Calculated properties

Calculations on the (0001) surface of YScZrB6 (P6mm) with r²SCAN yield a surface energy per unit area of 2.76 J/m2.
With r²SCAN, we obtain for the (213̄0) facet of silver indium sulfide (P6₃mc) a surface energy per unit area of 0.37 J/m2.
Calculations on the (111̄) facet of SnSiO₃ (P2/c) with r²SCAN+rVV10 yield a surface energy per unit area of 0.79 J/m2.
With r²SCAN, we obtain for the (103) surface of SrZnBr4 (I41/a) a surface energy per unit area of 0.19 J/m2.
With r²SCAN+rVV10, we obtain for the (0001) facet of InGeSe (R3̄m) a surface energy per unit area of 0.13 J/m2.
With r²SCAN, we obtain for the (112̄) facet of lanthanum(III) molybdate (C2/c) a surface energy per unit area of 0.54 J/m2.
With r²SCAN, we obtain for the (011) facet of AlU (Pmma) a surface energy per unit area of 1.39 J/m2.
Calculations on the (101̄4) facet of Ge₂TeSe (R3m) with r²SCAN+rVV10 yield a surface energy per unit area of 0.39 J/m2.
Calculations on the (111) facet of rock-salt cadmium selenide (half a layer of Se termination above Cd) with r²SCAN yield a surface energy per unit area of 0.51 J/m2.
With r²SCAN, we obtain for the (001) facet of Pt₈Ba₈Te₈SeO₄₇ (P1) a surface energy per unit area of 0.80 J/m2.
Calculations on the (112̄4) facet of ScYB₄ (P6/mmm) with r²SCAN yield a surface energy per unit area of 2.31 J/m2.
Calculations on the (001) facet of Zn₂Zr₄S (C2/m) with r²SCAN yield a surface energy per unit area of 1.66 J/m2.